DFT results

layered perovskite strontium orthotitanate / r2SCAN / thermal expansion contribution to the band gap temperature coefficient at 300 K -0.06 meV/K / ΔEg from zero-point lattice expansion -12 meV / thermal expansion (TE) correction to the static-lattice bandgap at 300 K -25 meV
Cd4Te3Se (Pmm2) / r2SCAN / bandgap temperature coefficient dE_g/dT at 300 K -0.30 meV/K / ΔEg(ZPR) -44 meV / total bandgap shift (zero-point + thermal) at 300 K -113 meV / band gap shift ΔEg at 300 K relative to 0 K -69 meV / directionally averaged high-frequency permittivity 7.30